{"formula": "AlN", "case": "Al vacancy migration, q = -3", "xc": "CCSD(T) embedded in RPA+", "remark": "not checked against measurements", "migration barrier (one hop, over the shortest distance, 3.07 Å) [eV]": 2.51}
{"formula": "nisbite (NiSb2)", "xc": "r2SCAN, with a core hole", "mean Ni 2p3/2 binding energy with a core hole [eV]": 853.07, "range of the Ni 2p3/2 binding energies over the sites [eV]": 0.00}
{"formula": "MgCd2Hg2Te5", "sg": "R3m", "case": "+2% biaxial strain in the (0001) plane, other dimensions held", "xc": "PET-OMat-S+D3(BJ) (machine-learned potential)", "remark": "without LO-TO splitting", "top optical phonon [cm⁻¹]": 250}
{"formula": "Co3LuB2", "sg": "P6/mmm", "measured": "Debye temperature 476 K (calorimetric, specific heat)", "xc": "r2SCAN", "remark": "metallic, and in good metals electrons carry most of the heat", "electronic thermal conductivity by Wiedemann Franz at 300 K [W/(m K)]": 45, "bulk over shear modulus": 1.53, "longitudinal sound speed [km/s]": 6.47, "transverse sound speed [km/s]": 3.82, "mean sound speed [km/s]": 4.23, "Debye temperature [K]": 576, "minimum lattice thermal conductivity [W/(m K)]": 1.6}
{"formula": "CsCoRhSe3", "sg": "P21/m", "xc": "r2SCAN+rVV10", "hole mass (at 12° from c) [m_e]": 1.5, "hole mass (along b) [m_e]": 5.9, "hole mass (at 12° from the normal to the bc plane) [m_e]": 7.0}
{"formula": "MoTaHf4Zr2Ge4", "sg": "I4mm", "xc": "PET-OMAD-S (machine-learned potential)", "volume [Å³ per atom]": 18.3}
{"formula": "HfPdGa5", "sg": "P4/mmm", "xc": "r2SCAN", "calculated band gap with spin-orbit coupling [eV]": 0.00}
{"formula": "CsWO2F3", "sg": "Imma", "xc": "r2SCAN shifted to the HSE06 gap", "refractive index at 589 nm (along a)": 1.77, "refractive index at 589 nm (along b)": 1.57, "refractive index at 589 nm (along c)": 1.66}
{"formula": "Mg5Se4S", "sg": "Immm", "case": "Li on the Mg site (Li_Mg), site 2a at 0 0 0, in the growth that favours it most", "xc": "r2SCAN with HSE06 band edges", "remark": "further charges may be stable", "formation energy with Fermi level in mid gap [eV]": -0.35}
{"formula": "Ir15Ta3Er2", "sg": "P4/mmm", "xc": "r2SCAN", "shear modulus [GPa]": 174, "Young's modulus [GPa]": 435}
{"formula": "CaS(100) (Fm-3m) deposited on Rb2HgO2(001) (I4/mmm), lattice match 2", "xc": "r2SCAN+rVV10", "work of separation [J/m²]": 0.264, "shortest distance across [Å]": 2.26, "interface dipole [eV]": 1.45}
{"formula": "Sc4SbS4", "sg": "I4/m", "xc": "optB86b-vdW", "calculated band gap [eV]": 0.00}
{"formula": "Ga2Sr3Ge4", "sg": "C2/m", "xc": "r2SCAN", "interband ε2 (3 eV)": 17, "interband ε2 (5 eV)": 7.7}
{"formula": "Pu2KF6", "sg": "I4/mmm", "xc": "r2SCAN", "energy of formation [eV per atom]": -3.77}
{"formula": "Si0.4Ge0.28W0.24Ti0.08Ox glass", "xc": "r2SCAN+rVV10", "remark": "a learned potential made the glass; this method failed its lab check; its conductivities tend to be low", "Allen-Feldman thermal conductivity (100 K) [W/(m K)]": 0.311, "Allen-Feldman thermal conductivity (150 K) [W/(m K)]": 0.399, "Allen-Feldman thermal conductivity (200 K) [W/(m K)]": 0.456, "Allen-Feldman thermal conductivity (250 K) [W/(m K)]": 0.496, "Allen-Feldman thermal conductivity (400 K) [W/(m K)]": 0.570, "Allen-Feldman thermal conductivity (500 K) [W/(m K)]": 0.597}
{"formula": "C19H15NO5", "sg": "P-1", "xc": "r2SCAN+rVV10", "field gradient Vzz (N) [×10²¹ V/m²]": -6.73, "field gradient's asymmetry (N)": 0.04, "quadrupole coupling size (N) [MHz]": 3.33, "highest NQR line (N) [MHz]": 2.53}
{"formula": "VTlSbCl6", "sg": "P312", "xc": "r2SCAN+U+rVV10", "net moment [μB per atom]": 0.00}
{"formula": "BaZr3O4F6", "sg": "Fm-3m", "xc": "r2SCAN", "mean electron mass [electron masses]": 5.60}
{"formula": "SiAsS3", "sg": "C2/m", "xc": "GW (G0W0@r2SCAN)", "calculated band gap [eV]": 2.65}
{"formula": "C22H14N4O4", "sg": "P-1", "xc": "r2SCAN+rVV10", "electrons per atom (filled shells, N 2p)": 2.9, "band centre from the valence band top (filled shells, N 2p) [eV]": -7.26}
{"formula": "AlIrCoNb", "sg": "F-43m", "xc": "r2SCAN", "reflectance (450 nm) [%]": 55, "reflectance (550 nm) [%]": 49, "reflectance (633 nm) [%]": 54, "reflectance (650 nm) [%]": 55}
{"formula": "wurtzite GaSb", "sg": "P6_3mc", "case": "Mg on the Ga site (Mg_Ga)", "xc": "HSE06", "transition level above valence band (0/-1) [eV]": 0.02, "transition level below conduction band (0/-1) [eV]": 0.72}
{"formula": "C30H30N4O8", "sg": "P-1", "xc": "HSE06", "calculated least direct gap [eV]": 2.49, "calculated band gap with spin-orbit coupling [eV]": 2.49}
{"formula": "RbTaTe3", "sg": "P63/mmc", "xc": "r2SCAN+rVV10", "colour CIELAB (L*)": 61, "colour CIELAB (a*)": 13, "colour CIELAB (b*)": 12, "colour CIELAB (C*)": 18}